Simulation summary

PBEsol+DMFT predicts that ScNiAlN [P4/nmm] has a Sommerfeld coefficient γ of 3.676 mJ/(mol K²). PBEsol+DMFT gives orthorhombic Co5CuTi6 [Cmmm] a Sommerfeld coefficient γ of 50.22 mJ/(mol K²).